DFT results

| crystal | symmetry | system | method | outward displacement of the outermost Sr atoms relative to the slab centre [Å] |
|---|---|---|---|---|
| Sr$_3$Al$_2$Ge$_2$ | Immm, no. 71 | (001) surface, Sr termination above Ge | r2SCAN | -0.01 |